Simulation summary

rhombohedral PdTiF<sub>6</sub> [R-3] / DFT-r2SCAN / m*<sub>DOS</sub> (electrons) 16 m0 / conduction band effective density of states N<sub>c</sub> at room temperature 1.6e+21 cm⁻³ / spacing of the two lowest conduction bands in the spin channel of the CBM 0.01 eV / m<sub>h</sub> 8.8 m0 / valence band DOS mass 11 m0 / N<sub>v</sub> at room temperature 9.1e+20 cm⁻³
monoclinic TbVO<sub>2</sub>(SeO<sub>3</sub>)<sub>2</sub> [P2<sub>1</sub>/m] / DFT-r2SCAN / m*<sub>DOS</sub> (electrons) 7.7 m0 / conduction band effective density of states N<sub>c</sub> at room temperature 5.4e+20 cm⁻³ / E<sub>CB2</sub> − E<sub>CB1</sub> 0.01 eV / m<sub>h</sub> 1.1 m0 / valence band DOS mass 1.6 m0 / N<sub>v</sub> at room temperature 5e+19 cm⁻³
orthorhombic perovskite NdTiO<sub>3</sub> / r2SCAN+U / m*<sub>DOS</sub> (electrons) 1.7 m0 / conduction band effective density of states N<sub>c</sub> at room temperature 5.4e+19 cm⁻³ / spacing of the two lowest conduction bands in the spin channel of the CBM 0.19 eV / energy of the opposite-spin conduction band minimum above the CBM 0.50 eV / m<sub>h</sub> 7.6 m0 / valence band DOS mass 8.2 m0
monoclinic strontium hafnium sulfide [C2/m] / DFT-r2SCAN / m*<sub>DOS</sub> (electrons) 1.3 m0 / conduction band effective density of states N<sub>c</sub> at room temperature 3.5e+19 cm⁻³ / E<sub>CB2</sub> − E<sub>CB1</sub> 0.59 eV / m<sub>h</sub> 0.85 m0 / valence band DOS mass 1.6 m0 / N<sub>v</sub> at room temperature 5.3e+19 cm⁻³
monoclinic NaNd<sub>2</sub>OsO<sub>6</sub> [P2<sub>1</sub>/c] / DFT-r2SCAN / m*<sub>DOS</sub> (electrons) 6.9 m0 / conduction band effective density of states N<sub>c</sub> at room temperature 4.6e+20 cm⁻³ / spacing of the two lowest conduction bands in the spin channel of the CBM 0.08 eV / m<sub>h</sub> 5.3 m0 / valence band DOS mass 6.5 m0 / N<sub>v</sub> at room temperature 4.1e+20 cm⁻³
Th3Bi4 [I-43d] / r2SCAN+rVV10 / m*<sub>DOS</sub> (electrons) 0.54 m0 / conduction band effective density of states N<sub>c</sub> at room temperature 9.8e+18 cm⁻³ / E<sub>CB2</sub> − E<sub>CB1</sub> 0.00 eV / m<sub>h</sub> 0.60 m0 / valence band DOS mass 4.2 m0 / N<sub>v</sub> at room temperature 2.2e+20 cm⁻³
orthorhombic RbTl<sub>3</sub>I<sub>4</sub> [Cmmm] / r2SCAN+rVV10 / m*<sub>DOS</sub> (electrons) 0.53 m0 / conduction band effective density of states N<sub>c</sub> at room temperature 9.8e+18 cm⁻³ / E<sub>CB2</sub> − E<sub>CB1</sub> 0.19 eV / m<sub>h</sub> 0.44 m0 / valence band DOS mass 0.61 m0 / N<sub>v</sub> at room temperature 1.2e+19 cm⁻³
SrBe2H6 [C2/m] / DFT-r2SCAN / m*<sub>DOS</sub> (electrons) 0.46 m0 / conduction band effective density of states N<sub>c</sub> at room temperature 7.9e+18 cm⁻³ / E<sub>CB2</sub> − E<sub>CB1</sub> 1.54 eV / m<sub>h</sub> 1.1 m0 / valence band DOS mass 3.2 m0 / N<sub>v</sub> at room temperature 1.4e+20 cm⁻³